Calculations on trigonal Ba3 Bi4 Cu2 Mg2 (space group #164) with SevenNet-l3i5+D3(BJ) (machine-learned potential) (remark: without LO-TO splitting) yield a highest Γ-point phonon frequency of 196 cm⁻¹. Calculations on monoclinic Ba1 O15 Pb4 Ti3 Zr2 (space group #6) with r²SCAN yield a calculated Eg (direct) of 2.61 eV and a calculated Eg^SOC of 2.58 eV. With LDA, we obtain for V substituting for Zr in K2Li2ZrTe4 (space group C222) (1 in 4) (remark: doubtful) a calculated width of the largest electronic gap close to EF of 0.527 eV. Calculations on orthorhombic Cl2 I2 Pt1 (space group #65) with r2SCAN+rVV10 yield an elastic constant C44 of 20.8 GPa, an elastic constant C55 of 10.7 GPa and an elastic constant C66 of 9.8 GPa. With r²SCAN, we obtain for Cu2CrAlO4 (space group C2/m) an E_f of -2.02 eV/atom. Calculations on BaYAgS3 (space group P21/m) with r2SCAN+rVV10 yield an average Bader volume of Ag of 18.4 Å^3, an average Bader volume of Ba of 26.5 Å^3, an average Bader volume of Y of 14.4 Å^3 and an average Bader volume of S of 30.0 Å^3. Calculations on orthorhombic N4 Nb1 Y3 (space group #65) with r²SCAN yield a main component Vzz of the EFG tensor at Nb of -3.69 ×10²¹ V/m², an EFG asymmetry parameter η at the Nb site of 0.83, an absolute value of the nuclear quadrupole coupling constant of niobium of 28.6 MHz and a max. NQR freq. (Nb) of 4.48 MHz. With r2SCAN with spin–orbit coupling, we obtain for electron transport in trigonal Ca4 O9 V2 (space group #165) (remark: The electrons are so heavy that they may hop rather than move in bands, which the calculation assumes) a Seebeck coefficient at 300 K and a carrier concentration of 1e+18 cm⁻³ of -791 μV K⁻¹, a Seebeck coefficient at 300 K and a carrier concentration of 1e+19 cm⁻³ of -592 μV K⁻¹, a Seebeck coefficient at 300 K and a carrier concentration of 1e+20 cm⁻³ of -394 μV K⁻¹ and a Seebeck coefficient at 300 K and a carrier concentration of 1e+21 cm⁻³ of -192 μV K⁻¹.